DFT results

| Compound | Space group | Case | Functional | Remark | Result |
|---|---|---|---|---|---|
| tetragonal magnesium zinc telluride MgZnTe<sub>2</sub> | P-4m2 | Li dopant on a Zn site | r2SCAN+rVV10 with HSE06 band edges | further charges may be stable | acceptor ionization energy (-1/0) 0.26 eV; (-1/0) CTL below the CBM 2.29 eV |
| Mg2HgZnS4 | I-42m | Li on Zn's site | DD-RSH-CAM | - | (-1/+1) CTL above the VBM 1.26 eV; (-1/+1) CTL below the CBM 2.26 eV |
| monoclinic ZrO2 | P21/c | Al on Zr's site next to La on Zr's site | DFT-r2SCAN | the host may rearrange around Al_Zr–La_Zr(0) | (-2/0) CTL above the VBM 0.89 eV |
| monoclinic BiInTeS<sub>2</sub> | P2<sub>1</sub>/m | S vacancy, reduced coordinates (0.9, 0.25, 0.57), position 2e | DD-RSH-CAM | further charges may be stable | (0/+2) CTL above the VBM 1.22 eV; (0/+2) CTL below the CBM 0.42 eV |
| monoclinic antimony triselenide | C2/m | Mg dopant on a Sb site, 4i position, fractional coordinates 0.3, 0, 0.86 | r2SCAN+rVV10 with HSE06 band edges | - | acceptor ionization energy (-1/0) 0.00 eV; (-1/0) CTL below the CBM 0.83 eV |
| rhombohedral ScSbSe<sub>3</sub> | R3m | antisite Se on the Sb sublattice | r2SCAN+rVV10 with HSE06 band edges | further charges may be stable | acceptor ionization energy (-1/0) 0.01 eV; (-1/0) CTL below the CBM 1.23 eV; (-3/-1) CTL above the VBM 0.19 eV; (-3/-1) CTL below the CBM 1.05 eV |
| alpha-quartz SiO2 | P3221 | interstitial Cu | DFT-HSE06 | - | (+1/+2) CTL above the VBM 1.36 eV; (+1/+2) CTL below the CBM 6.45 eV; (-1/+1) CTL above the VBM 6.16 eV; (-1/+1) CTL below the CBM 1.65 eV |
| triclinic sodium metaphosphate | P-1 | interstitial H atom | DFT-HSE06 | - | (-1/+1) CTL above the VBM 4.35 eV; (-1/+1) CTL below the CBM 2.85 eV |
| Ag2InGaTe4 | I-4 | N on Te's site | DFT-HSE06 | - | acceptor ionization energy (-1/0) 0.04 eV; (-1/0) CTL below the CBM 1.09 eV |
| baddeleyite-type hafnia | - | interstitial Na atom | DFT-HSE06 | further charges may be stable | (0/+1) CTL above the VBM 5.38 eV; donor ionization energy (0/+1) 0.33 eV |
| LaAs2 | P21/c | O on As's site, site 4e at 0.46 0.15 0.67 | DD-RSH-CAM | - | acceptor ionization energy (-1/0) 0.01 eV; (-1/0) CTL below the CBM 0.24 eV |
| BaMg2P2 | P-3m1 | interstitial Mg | DD-RSH-CAM | further charges may be stable | (+1/+2) CTL above the VBM 1.88 eV; (+1/+2) CTL below the CBM 0.11 eV; (0/+1) CTL above the VBM 1.96 eV; donor ionization energy (0/+1) 0.03 eV |
| orthorhombic tin tetraborate | Pmn2<sub>1</sub> | Ge dopant on a B site, at (0.12, 0.67, 0.45) on the 4b Wyckoff position | DFT-HSE06 | - | (-1/+1) CTL above the VBM 3.04 eV; (-1/+1) CTL below the CBM 1.75 eV; (-3/-1) CTL above the VBM 4.19 eV; (-3/-1) CTL below the CBM 0.60 eV |
| AlO glass (atomic ratio Al:O = 40:60) | - | P dopant on an Al site, mean value for the sites sampled | DFT-r2SCAN | the same calculation in HSE06 failed its lab check; a learned potential made the glass | (+1/+2) CTL above the VBM 3.02 eV; (0/+1) CTL above the VBM 1.50 eV; acceptor ionization energy (-1/0) 4.32 eV; (0/+2) CTL above the VBM 2.26 eV |
| Ba2ZnSi2O7 | C2/c | Al on Si's site | r2SCAN with HSE06 band edges | further charges may be stable | acceptor ionization energy (-1/0) 1.60 eV; (-1/0) CTL below the CBM 4.32 eV |
| hexagonal cadmium sulphide | P6<sub>3</sub>mc | interstitial H atom | DFT-HSE06 | further charges may be stable | (-1/+1) CTL above the VBM 2.14 eV; (-1/+1) CTL below the CBM 0.05 eV |